Simulation summary

1. LaMgAu4In2 (space group R-3m): DFT (r2SCAN) ε′(633 nm) -11, ε″(633 nm) 18
2. monoclinic CuNiO₂ (space group C2/m, monoclinic), at 600 K: r2SCAN+U lattice contribution to the thermal conductivity 12 W/(m·K), phonon thermal conductivity of the isotopically pure crystal 13 W/(m·K), lattice thermal conductivity at a grain size of 100 nm 8.3 W/(m·K), lattice thermal diffusivity 3.1 mm²/s, ρc_v 4.06 MJ/(m³ K), heat-capacity-weighted anharmonic linewidth (% of frequency) 3.4
3. cubic Ba₁₂In₃O₄ (space group Im3̄, cubic): r2SCAN+rVV10 ε_2^inter(0.5 eV) 31, ε_2^inter(0.75 eV) 24, ε_2^inter(1 eV) 18, ε_2^inter(1.25 eV) 12, ε_2^inter(1.5 eV) 8.6, ε_2^inter(2 eV) 8.9
4. triclinic Sr₂(Se₂O₅)(SeO₃) (space group P1̄, triclinic): DFT (r2SCAN) (remark: without LO-TO splitting) top zone-centre optical mode 901 cm⁻¹